r²SCAN shifted to the HSE06 gap predicts that BaSn$_2$O$_3$ (barium tin oxide) (#52) has a computed offset of the absorption onset above the band gap of 0.48 eV, a direct absorption onset at α = 10 μm⁻¹ of 2.48 eV, a direct optical absorption coefficient α at λ = 589 nm of 2.3 per μm and an ideal solar conversion efficiency of a 0.5 micron thick PV cell without phonon-assisted absorption of 16.5 %.
r²SCAN+rVV10 shifted to the HSE06 gap predicts that RaYCuSe$_3$ (radium yttrium copper selenide) (#63) has a computed offset of the absorption onset above the band gap of 0.74 eV, a direct absorption onset at α = 10 μm⁻¹ of 3.58 eV, a direct optical absorption coefficient α at λ = 589 nm of 0.00 per μm and an ideal solar conversion efficiency of a 0.5 micron thick PV cell without phonon-assisted absorption of 7.8 %.
r²SCAN+rVV10 shifted to the HSE06 gap predicts that KRhTe2 (R-3m) has a computed offset of the absorption onset above the band gap of 0.34 eV, a direct absorption onset at α = 10 μm⁻¹ of 1.61 eV, a direct optical absorption coefficient α at λ = 589 nm of 57 per μm and an ideal solar conversion efficiency of a 0.5 micron thick PV cell without phonon-assisted absorption of 22.7 %.
r²SCAN shifted to the HSE06 gap predicts that PbYCuS$_3$ (lead yttrium copper sulfide) (#62) has a computed offset of the absorption onset above the band gap of 0.12 eV, a direct absorption onset at α = 10 μm⁻¹ of 3.16 eV, a direct optical absorption coefficient α at λ = 589 nm of 0.00 per μm and an ideal solar conversion efficiency of a 0.5 micron thick PV cell without phonon-assisted absorption of 9.3 %.